Computed values

compound & space group & system & experiment & method & remark & result \\
\hline
K$_{2}$NaAlH$_{6}$ & Fm$\bar{3}$m & - & - & the Bethe-Salpeter equation (on r2SCAN's bands) & - & S$_{1}$ exciton binding energy (BSE) 0.628 eV \\
KBaAg$_{2}$Te$_{4}$ & P4mm & - & - & r2SCAN+rVV10 & - & enthalpy of formation -0.87 eV/atom \\
double perovskite Cs$_{2}$KTbCl$_{6}$ & - & - & - & r2SCAN0 & 4f levels left out & calculated E$_{gap}$ 7.62 eV \\
Cs3As2Cl9 & R3m & start: r²SCAN & - & G₀W₀@r2SCAN & - & minimum over k of E$_{c}$(k) − E$_{v}$(k) in r2SCAN-based G0W0 5.23 eV; minimum direct gap minus fundamental gap from G0W0 on top of r2SCAN 0.48 eV \\
SmZn3 & Cmcm & - & - & GGA-PBE & - & shear modulus 17.4 GPa; Young's modulus E 48 GPa \\
LiCo$_{3}$O$_{4}$ & P$\bar{3}$m1 & - & - & r2SCAN+U & - & enthalpy of formation -1.39 eV/atom \\
rhombohedral perovskite lanthanum cobaltite & - & - & density = 7280 kg/m³ (298 K, from lattice constants) & r2SCAN+U & - & crystallographic density D$_{x}$ 7.32 g cm⁻³ \\
In$_{4}$Al$_{2}$B$_{2}$SbAs$_{7}$ & Amm2 & - & - & LDA & doubtful: the gap is so narrow that the bands may be inverted & directionally averaged hole effective mass (harmonic mean) 0.068 m_e \\
CsKSrI$_{4}$ & Imma & - & - & r²SCAN & - & crystallographic density D$_{x}$ 3.26 g cm⁻³; energy above the convex hull of competing phases 57 meV/atom; atomisation energy per atom 2.99 eV/atom \\
ThIr2Ge2 & P4/nmm & - & - & PBEsol with the coupling to phonons, with spin-orbit coupling & - & electronic heat capacity coefficient γ$_{el}$ (SOC included) 9.12 mJ/(mol K²) \\
Ti$_{3}$Pt$_{4}$Sb$_{4}$ & R3m & - & - & r²SCAN & the magnetic order is undecided & total magnetic moment per atom 0.08 μB/atom \\
NiPdO$_{4}$ & P2$_{1}$/c & - & - & r2SCAN+rVV10 & - & crystallographic density D$_{x}$ 6.45 g cm⁻³; atomisation energy per atom 4.14 eV/atom \\
Ti3GaB2 & Pmmm & - & - & GGA-PBE & - & enthalpy of formation -0.69 eV/atom \\
La$_{2}$CuGe$_{6}$ & Amm2 & - & - & r²SCAN & - & calculated E$_{gap}$ 0.00 eV \\
manganese phosphide (MnP) & Pnma & - & - & GGA-PBE & - & density of states N(E) averaged over approximately E$_{F}$ ± 0.2 eV 1.039 states/eV per atom \\
TaNbMo$_{2}$ & Cmm2 & - & - & GGA-PBEsol & - & lowest optical phonon frequency at Γ (imaginary shown as negative) 97.37 cm-1; electron-phonon coupling parameter 0.336; electronic MFP λ$_{e}$ (T = 300 K) 11.62 nm \\
SnCuO$_{2}$ & Cm & freestanding sheet, 1 layer & - & rVV10 & - & energy of cleavage 0.49 J m⁻² \\
Ta2MoRh & Fm-3m & - & - & GGA-PBE & - & crystallographic density D$_{x}$ 14.15 g cm⁻³; atomisation energy per atom 7.38 eV/atom; DOS at E$_{F}$ 0.90 per eV per atom \\
zinc oxide (ZnO) & F$\bar{4}$3m & -1.2% uniaxial strain along [110] & unstrained ZnO (wurtzite, P63mc): hole mass = 0.59 m_e (single value) & r²SCAN & - & directionally averaged hole effective mass (harmonic mean) 0.501 m_e; E$_{strain}$ 0.609 meV/atom; uniaxial normal stress (compression negative) -1.317 GPa \\
Li$_{2}$PbGeS$_{4}$ & I$\bar{4}$2m & neutral Pb vacancy, 32-atom cell & - & GGA-PBEsol & doubtful: the moment doesn't fit the electron count, so bands are partly filled on this k-mesh & total magnetic moment per cell 0.728 μB; largest on-site spin moment 0.037 μB \\
Cs2GeI2Br2 & I4/mmm & - & - & r2SCAN+rVV10 & - & crystallographic density D$_{x}$ 4.36 g cm⁻³; energy above the convex hull of competing phases -6 meV/atom; atomisation energy per atom 2.97 eV/atom \\
Lu4Ir9Ge4 & I4/mmm & - & - & GGA-PBE & - & crystallographic density D$_{x}$ 15.56 g cm⁻³; energy above the convex hull of competing phases 110 meV/atom; atomisation energy per atom 6.38 eV/atom; DOS at E$_{F}$ 0.75 per eV per atom \\
LiMgPdSn & F$\bar{4}$3m & - & - & r²SCAN & - & total magnetic moment per atom 0.00 μB/atom \\
Al$_{2}$AsSb & P$\bar{4}$m2 & at 2 GPa & - & r²SCAN & - & directionally averaged hole effective mass (harmonic mean) 0.233 m_e \\